DFT results

| Crystal | Symmetry | Theory | Remark | Result |
|---|---|---|---|---|
| Pt3Ge | C2/m, no. 12 | r²SCAN | - | unit cell volume (Z = 4) 245.9 Å³; volume per atom 15.37 Å³ |
| Sc4AlC2Pb | P-6m2 | r²SCAN-L | - | unit cell volume (Z = 1) 145.1 Å³ |
| Al6N2P3As | P3m1, no. 156 | HSE06 | - | unit cell volume (12 atoms) 205.9 Å³ |
| SrAg3 | R-3m | HSE06 | - | unit cell volume (hexagonal axes, 12 atoms) 310.7 Å³ |
| Sc2Ti5Ge2N10 | P2/m | r²SCAN+rVV10 | - | unit cell volume 395.6 Å³; number of atoms in the cell 38; volume per atom 10.41 Å³ |
| La2Ni3PdAu3 | Cm, no. 8 | r²SCAN | - | unit cell volume (18 atoms) 324.5 Å³ |
| β-antimony(III,V) oxide | - | PBEsol | - | unit cell volume 306.2 Å³; number of atoms in the cell 24 |
| rock-salt titanium monocarbide | - | PBE | - | unit cell volume 81.37 Å³; number of atoms in the cell 8 |
| half-Heusler titanium nickel stannide | - | r²SCAN | - | unit cell volume 205.9 Å³; number of formula units Z 4 |
| Ti3Te2 | I4/mmm, no. 139 | r²SCAN+D4 | - | unit cell volume 223.2 Å³; number of formula units Z 2 |
| Ag2ScCl7 | P-1, no. 2 | r²SCAN+rVV10 | - | unit cell volume 484.2 Å³; number of atoms in the cell 20 |
| Tl2SrCl4 | I4/mmm, no. 139 | r²SCAN+rVV10 | - | unit cell volume (14 atoms) 394.4 Å³ |
| Ba5GeTa36O96 | C2, no. 5 | r²SCAN | - | unit cell volume (Z = 2) 3627 Å³; volume per atom 13.14 Å³ |
| Be3Al2Si6O18 (beryllium aluminium silicate) | P6/mcc, no. 192 | PBE0 | - | unit cell volume 676.3 Å³; number of formula units Z 2 |
| Mg2ScPd2 | C2/m | HISS+SOC | doubtful: it relaxed to a cell whose proportions differ from the given one's by over 8% | unit cell volume 177.4 Å³; number of atoms in the cell 10 |
| PbSn4Se5 | I4/mmm, no. 139 | vdW-DF | - | unit cell volume 621.3 Å³; number of atoms in the cell 20; volume per atom 31.06 Å³ |